{"compound": "Ga2At3", "space_group": "I4_1/amd", "method": "DFT (LDA)", "lowest optical phonon at the zone centre (negative if imaginary) [cm⁻¹]": -36.95}
{"compound": "In2SnTeO8", "space_group": "Cmmm", "system": "(010) surface, 10.5 Å film", "method": "DFT-HSE06", "surface energy [J/m2]": 0.5}
{"compound": "NaFe2Mo3O12", "space_group": "P-1", "method": "r²SCAN+U", "electron mass (at 3° from a) [m_e]": 3.6, "electron mass (at 10° from the normal to the ac plane) [m_e]": 40}
{"compound": "tin magnesium selenide SnMgSe2", "space_group": "P6_3mc", "method": "rVV10", "lowest optical phonon at the zone centre (negative if imaginary) [cm⁻¹]": 20.32}
{"compound": "yttrium silicide YSi3", "space_group": "I4/mmm", "method": "DFT-r2SCAN", "mean Bader basin volume (Y) [Å³]": 15.0, "mean Bader basin volume (Si) [Å³]": 18.5}
{"compound": "intermetallic MoZrCrRu", "space_group": "P4mm", "method": "DFT-r2SCAN", "lowest optical phonon at the zone centre (negative if imaginary) [cm⁻¹]": 107.3}
{"compound": "hafnium silicide HfSi3", "space_group": "Pmma", "method": "DFT-r2SCAN", "density [g/cm³]": 5.99, "energy above competing phases [meV/atom]": 38, "cohesive energy [eV/atom]": 5.48, "states at Fermi level [per eV per atom]": 0.13}
{"compound": "MgZr6Zn", "space_group": "Pm-3", "method": "DFT-r2SCAN", "reflectance (450 nm) [%]": 65, "reflectance (550 nm) [%]": 62, "reflectance (633 nm) [%]": 66, "reflectance (650 nm) [%]": 67}
{"compound": "amorphous Hf52Al48 oxynitride with 20% N", "method": "r²SCAN with HSE06's shift", "remark": "a learned potential made the glass", "computed Tauc gap [eV]": 4.245, "refractive index at 633 nm": 2.040}
{"compound": "V3NiAu", "space_group": "I4mm", "method": "DFT-r2SCAN", "plasma frequency [eV]": 2.93, "rms Fermi velocity [×10⁵ m/s]": 2.35, "resistivity times mean free path [×10⁻¹⁶ Ω m²]": 14.9, "lowest plasma frequency [eV]": 1.78, "highest plasma frequency [eV]": 3.36, "resistivity times mean free path along best axis [×10⁻¹⁶ Ω m²]": 11.6}
{"compound": "intermetallic HfTaCd", "space_group": "P4/nmm", "method": "DFT-r2SCAN", "density of states within about 0.2 eV of the Fermi level [states/eV per atom]": 0.638, "Drude plasma energy (mean over directions) [eV]": 3.901, "Drude plasma energy (in the basal plane) [eV]": 4.431, "Drude plasma energy (along c) [eV]": 2.529, "resistivity times mean free path, ρλ (mean over directions) [10⁻¹⁶ Ω m²]": 15.33, "resistivity times mean free path, ρλ (in the basal plane) [10⁻¹⁶ Ω m²]": 11.81}
{"compound": "ordered Mg0.4Cd0.2Zn0.4Se", "space_group": "Imm2", "method": "r²SCAN + SOC", "valence spin splitting [meV]": 0.00, "valence spin splitting coefficient α [eV Å]": 0.09, "conduction spin splitting [meV]": 0.00}
{"compound": "Ag2CdSiTeSe3", "space_group": "Cm", "method": "ensemble Monte Carlo (on r²SCAN's valleys corrected by HSE06)", "mean velocity of electrons over their first 50 nm at 100 kV/cm [10⁷ cm/s]": 3.65, "drift velocity of electrons at 100 kV/cm [10⁷ cm/s]": 0.80}
{"compound": "GaSiAsS", "space_group": "P3m1", "method": "r²SCAN+rVV10", "energy above hull [meV/atom]": 82, "cohesive energy [eV/atom]": 3.92, "density [g/cm³]": 3.79}
{"compound": "barium strontium arsenide Ba2SrAs2", "space_group": "P2_1/c", "method": "DFT-HSE06", "computed band gap [eV]": 1.9}
{"compound": "intermetallic Ni5Pt", "space_group": "Cmmm", "method": "DFT-PBEsol", "electron phonon coupling lambda (carriers by spin, minority)": 0.36, "transport electron phonon coupling (carriers by spin, minority)": 0.39}
{"compound": "SrCaZnAsP", "space_group": "Cmc2_1", "method": "DFT-r2SCAN", "mean Bader basin volume (Sr) [Å³]": 20.6, "mean Bader basin volume (Ca) [Å³]": 13.4, "mean Bader basin volume (Zn) [Å³]": 16.0, "mean Bader basin volume (As) [Å³]": 38.1, "mean Bader basin volume (P) [Å³]": 32.3}
{"compound": "beryllium zinc tin arsenide BeZnSn2As4", "space_group": "I-42m", "method": "DFT-PBEsol", "lowest optical phonon at the zone centre (negative if imaginary) [cm⁻¹]": 66.95, "mean lattice thermal conductivity at 300 K [W/(m K)]": 18.18, "lattice thermal conductivity across the c axis at 300 K [W/(m K)]": 19.09, "lattice thermal conductivity along the c axis at 300 K [W/(m K)]": 16.36, "mean lattice thermal conductivity at 300 K with a single isotope of each element [W/(m K)]": 18.99}
{"compound": "strontium calcium tin oxide Sr9Ca17SnO27", "space_group": "R3m", "method": "G0W0 with spin-orbit coupling", "computed band gap [eV]": 4.0}
{"compound": "lithium silver nickel fluoride Li2AgNiF6", "space_group": "P1", "method": "DFT-HSE06", "computed least direct gap [eV]": 2.48}
{"compound": "Ag2GeTe3(100) surface", "space_group": "Imm2", "system": "t_film = 8.9 Å", "method": "DFT (LDA)", "surface electron affinity [eV]": 4.7}
{"compound": "a-Al28.4Si12.8O40N18.8", "method": "r²SCAN+rVV10", "remark": "a learned potential made the glass", "density [g/cm³]": 3.05}
{"compound": "B2 PrMg(110) on top of wurtz-stannite AgCd2GaS4(100)", "method": "r²SCAN+rVV10 with HSE06 band edges", "remark": "this method failed a lab check: a barrier's change between two metals on one substrate; 4f levels left out", "electron barrier [eV]": 0.06, "hole barrier [eV]": 2.17}
{"compound": "magnesium silicide Mg5Si3", "space_group": "P6_3/mcm", "method": "DFT-r2SCAN", "formation energy [eV/atom]": 0.0}
{"compound": "VNiSi", "space_group": "Pnma", "system": "gap: HSE06, wavelength: 193, period: 40, width: 12, height: 150", "method": "Meep, on r²SCAN", "wire-grid extinction ratio at 193 nm [dB]": 35.7, "wire-grid transmittance at 193 nm [%]": 53}
{"compound": "HfSe2 (hafnium diselenide)", "space_group": "P-3m1", "experiment": "band gap = 1.13 eV (n-type)", "method": "HSE06+D3", "computed band gap [eV]": 0.8}
{"compound": "α-barium pentafluoroaluminate", "system": "electrons in the conduction band", "method": "r²SCAN + SOC", "highest power factor over relaxation time (300 K) [×10¹⁰ W/(m K² s)]": 2.9, "highest power factor over relaxation time (600 K) [×10¹⁰ W/(m K² s)]": 8.3, "highest power factor over relaxation time (900 K) [×10¹⁰ W/(m K² s)]": 14}
{"compound": "InSbS2", "space_group": "R3m", "method": "DFT-HSE06", "remark": "doubtful: it includes the strain energy of another functional's geometry", "formation energy [eV/atom]": -0.2}
{"compound": "intermetallic YNiPdIn", "space_group": "F-43m", "method": "DFT-r2SCAN", "unscreened plasma energy of free electrons [eV]": 5.42, "lowest plasmon [eV]": 12.63, "plasmonic quality −ε1/ε2 at 633 nm": 0.49, "sunlight absorbed by an opaque piece [%]": 35, "daylight through a 10 nm film [%]": 39, "mean interband ε2 from 800 to 2500 nm": 34}
{"compound": "film of trigonal HfS2(0001) on monoclinic Ba2Bi2O5(100)", "method": "r²SCAN+rVV10", "work of separation [J/m²]": 0.551, "shortest distance across [Å]": 1.99, "interface dipole [eV]": 2.17}
{"compound": "Mg4Au3", "space_group": "R-3m", "method": "DFT-r2SCAN", "volume [Å³/atom]": 19}
{"compound": "ZnGa2GeN4", "space_group": "I-42m", "method": "DFT-r2SCAN", "largest shear thickness coupling k2 [%]": 1.0, "largest clamped film e31f [C/m²]": 0.38, "largest harvesting figure [GPa]": 1.6}